Computed values

Q: What does DFT-r2SCAN give for intermetallic Ta<sub>3</sub>Fe<sub>8</sub>Al (P3m1)?
A: The convex hull distance ΔE<sub>hull</sub> is 34 meV atom⁻¹, the atomization energy per atom is 5.51 eV/atom, the DOS at the Fermi level is 0.58 per eV per atom, the band-structure Sommerfeld coefficient γ<sub>band</sub> is 16.4 mJ/(mol K²), the mass density is 10.66 g/cm3 and the E<sub>form</sub> (SOC) is -0.111 eV/atom.

Task: estimate the DFT-r2SCAN result for the silver titanium sulfide AgTi<sub>2</sub>S<sub>4</sub> (C2/m).
Answer: convex hull distance ΔE<sub>hull</sub> 19 meV atom⁻¹, atomization energy per atom 4.71 eV/atom, DOS at the Fermi level 0.55 per eV per atom, band-structure Sommerfeld coefficient γ<sub>band</sub> 9.03 mJ/(mol K²) and mass density 4.12 g/cm3

Q: What does DFT-r2SCAN give for intermetallic Mg<sub>5</sub>Zn (Amm2)?
A: The convex hull distance ΔE<sub>hull</sub> is 46 meV atom⁻¹, the atomization energy per atom is 1.67 eV/atom, the DOS at the Fermi level is 0.33 per eV per atom, the band-structure Sommerfeld coefficient γ<sub>band</sub> is 4.68 mJ/(mol K²) and the mass density is 2.49 g/cm3.

Q: What does r²SCAN+U give for SrCa<sub>7</sub>Mn<sub>7</sub>CrO<sub>21</sub> (P1)?
A: The convex hull distance ΔE<sub>hull</sub> is 92 meV atom⁻¹, the DOS at the Fermi level is 0.11 per eV per atom, the band-structure Sommerfeld coefficient γ<sub>band</sub> is 9.2 mJ/(mol K²) and the mass density is 4.27 g/cm3.

Q: What does DFT-r2SCAN give for Y2Pt9Sb (P4/mmm)?
A: The convex hull distance ΔE<sub>hull</sub> is 47 meV atom⁻¹, the atomization energy per atom is 5.93 eV/atom, the DOS at the Fermi level is 0.45 per eV per atom, the band-structure Sommerfeld coefficient γ<sub>band</sub> is 12.7 mJ/(mol K²), the mass density is 16.75 g/cm3 and the E<sub>form</sub> (SOC) is -0.724 eV/atom.

Q: What does DFT-r2SCAN give for intermetallic Y<sub>2</sub>AgZn<sub>7</sub> (P-4m2)?
A: The convex hull distance ΔE<sub>hull</sub> is 34 meV atom⁻¹, the atomization energy per atom is 2.47 eV/atom, the DOS at the Fermi level is 0.49 per eV per atom, the band-structure Sommerfeld coefficient γ<sub>band</sub> is 11.6 mJ/(mol K²) and the mass density is 6.82 g/cm3.

Task: estimate the DFT-r2SCAN result for intermetallic Ca<sub>3</sub>Ir<sub>4</sub>Ga<sub>4</sub> (I-43m).
Answer: convex hull distance ΔE<sub>hull</sub> 3 meV atom⁻¹, atomization energy per atom 4.86 eV/atom, DOS at the Fermi level 0.39 per eV per atom, band-structure Sommerfeld coefficient γ<sub>band</sub> 10.0 mJ/(mol K²), mass density 8.77 g/cm3 and E<sub>form</sub> (SOC) -0.656 eV/atom

Task: estimate the DFT-r2SCAN result for intermetallic Mn<sub>2</sub>Pt<sub>9</sub>Au (P4/mmm).
Answer: convex hull distance ΔE<sub>hull</sub> 22 meV atom⁻¹, atomization energy per atom 5.41 eV/atom, DOS at the Fermi level 0.85 per eV per atom, band-structure Sommerfeld coefficient γ<sub>band</sub> 24.0 mJ/(mol K²), mass density 18.74 g/cm3 and E<sub>form</sub> (SOC) -0.314 eV/atom

Task: estimate the DFT-r2SCAN result for the zirconium titanium nickel phosphide Zr<sub>2</sub>TiNi<sub>4</sub>P<sub>4</sub> (Pm).
Answer: convex hull distance ΔE<sub>hull</sub> 94 meV atom⁻¹, atomization energy per atom 5.42 eV/atom, DOS at the Fermi level 0.21 per eV per atom, band-structure Sommerfeld coefficient γ<sub>band</sub> 5.3 mJ/(mol K²) and mass density 6.28 g/cm3

Q: What does DFT-r2SCAN give for intermetallic NpRh<sub>3</sub>Zn<sub>2</sub> (P-3m1)?
A: The convex hull distance ΔE<sub>hull</sub> is 0.0 meV atom⁻¹, the atomization energy per atom is 4.52 eV/atom, the DOS at the Fermi level is 0.48 per eV per atom, the band-structure Sommerfeld coefficient γ<sub>band</sub> is 6.78 mJ/(mol K²), the mass density is 12.12 g/cm3 and the E<sub>form</sub> (SOC) is -0.589 eV/atom.

Q: What does DFT-r2SCAN give for intermetallic BaCa<sub>2</sub> (Immm)?
A: The convex hull distance ΔE<sub>hull</sub> is 34 meV atom⁻¹, the atomization energy per atom is 2.04 eV/atom, the DOS at the Fermi level is 1.00 per eV per atom, the band-structure Sommerfeld coefficient γ<sub>band</sub> is 7.08 mJ/(mol K²) and the mass density is 2.40 g/cm3.

Q: What does DFT-r2SCAN give for intermetallic Ti<sub>3</sub>Ni<sub>2</sub>In<sub>3</sub> (P-62m)?
A: The convex hull distance ΔE<sub>hull</sub> is 47 meV atom⁻¹, the atomization energy per atom is 4.14 eV/atom, the DOS at the Fermi level is 0.65 per eV per atom, the band-structure Sommerfeld coefficient γ<sub>band</sub> is 12.24 mJ/(mol K²) and the mass density is 7.52 g/cm3.